Computed values

We ran r²SCAN+rVV10 on Rb<sub>2</sub>BaMgCl<sub>6</sub> (space group P2<sub>1</sub>/c) and found that its EFG tensor eigenvalue V<sub>zz</sub> for Rb is -2.08 ×10²¹ V/m², its (V<sub>xx</sub> − V<sub>yy</sub>)/V<sub>zz</sub> at the Rb site is 0.19, its absolute value of the nuclear quadrupole coupling constant of rubidium is 6.71 MHz, its frequency of the uppermost Rb NQR line is 3.38 MHz, its EFG tensor eigenvalue V<sub>zz</sub> for Ba is 0.88 ×10²¹ V/m² and its (V<sub>xx</sub> − V<sub>yy</sub>)/V<sub>zz</sub> at the Ba site is 0.17.
When PdSe<sub>2</sub> (space group Cmce) is calculated with r²SCAN+rVV10, the ε<sub>2</sub>^inter(0.5 eV) is 15, the ε<sub>2</sub>^inter(0.75 eV) is 28, the ε<sub>2</sub>^inter(1 eV) is 41, the ε<sub>2</sub>^inter(1.25 eV) is 31, the ε<sub>2</sub>^inter(1.5 eV) is 30 and the ε<sub>2</sub>^inter(2 eV) is 26.
When WNiB2 (space group Pnma) is calculated with r2SCAN meta-GGA, the mean Bader charge on tungsten atoms is 1.18 e, the mean Bader charge on nickel atoms is -0.10 e and the mean Bader charge on boron atoms is -0.54 e.
We ran r2SCAN meta-GGA on SrY<sub>5</sub>Ag<sub>6</sub> (space group Cmmm) and found that its g(E<sub>F</sub>) is 0.61 per eV per atom.
We ran r2SCAN meta-GGA on Sc<sub>5</sub>Mg<sub>2</sub>Rh<sub>2</sub>Pd (space group P4/mbm) and found that its reflectivity (450 nm) is 48 %, its reflectivity (550 nm) is 50 %, its reflectivity (633 nm) is 57 % and its reflectivity (650 nm) is 58 %.
When Ca<sub>7</sub>MgZn<sub>2</sub> (space group I4/mmm) is calculated with r2SCAN meta-GGA, the logarithmic derivative of the magnetic moment with respect to volume is -0.25 and the incompressibility K is 23.3 GPa.
We ran r2SCAN meta-GGA on Hf2Rh4Pt2B (space group I4/mmm) and found that its lightness in the CIE L*a*b* color space is 76, its CIELAB a* (+ red, − green) is 2, its yellowness (b*) is -3 and its CIELAB chroma is 3.
When R-3 CaSnO3(10-14) on P-4m2 CdZnTe2(100) [zincblende (110)] is calculated with r²SCAN+rVV10 with HSE06 band edges, the hole barrier from CaSnO<sub>3</sub> into CdZnTe<sub>2</sub> is -3.16 eV and the electron barrier from CdZnTe<sub>2</sub> into CaSnO<sub>3</sub> is 0.113 eV.
We ran r2SCAN meta-GGA on Li<sub>2</sub>PtP (space group R3m) and found that its energy width ΔE of the hyperbolic window is 0.81 eV and its mean ε2 over 800–2500 nm (interband only, no Drude term) is 6.9.
When Au incorporated on the Hg sublattice (Au<sub>Hg</sub>) in Hg<sub>3</sub>AsS<sub>4</sub>Br (space group P6<sub>3</sub>mc) (1-in-12 replacement) is calculated with DFT (PBEsol) (remark: doubtful), the energy of substitution is 1.3 eV.
We ran r2SCAN meta-GGA on Cs<sub>2</sub>KNi<sub>2</sub>F<sub>7</sub> (space group I4/mmm) and found that its largest on-site spin moment is 1.740 μB.
We ran r2SCAN meta-GGA on Sc<sub>5</sub>Ni<sub>4</sub>Al (space group P4/mmm) and found that its formation energy is -0.5 eV per atom.
We ran r2SCAN meta-GGA on BaPt<sub>5</sub>Sn<sub>3</sub> (space group Cmcm) and found that its ε<sub>2</sub>^inter(3 eV) is 9.1 and its ε<sub>2</sub>^inter(5 eV) is 6.3.
We ran r2SCAN meta-GGA on IrZnGa (space group P-62m) and found that its density of states within about 0.4 eV of the Fermi energy is 0.346 states/eV per atom.
When Zn<sub>2</sub>MoO<sub>4</sub>(SeO<sub>3</sub>) (space group P2<sub>1</sub>) (at the r²SCAN equilibrium geometry) is calculated with HSE06 with spin-orbit coupling, the calculated electronic band gap is 5.3 eV.
When VCuAu<sub>2</sub> (space group P4/mmm) is calculated with r2SCAN meta-GGA, the plasma energy ħω_p is 5.02 eV, the Fermi-surface rms average of v<sub>F</sub> is 6.48 ×10⁵ m/s, the ρλ is 13.4 ×10⁻¹⁶ Ω m², the ω<sub>p</sub>,min is 4.32 eV, the maximum plasma frequency is 5.33 eV and the ρ<sub>0λ</sub> along the best axis is 12.0 ×10⁻¹⁶ Ω m².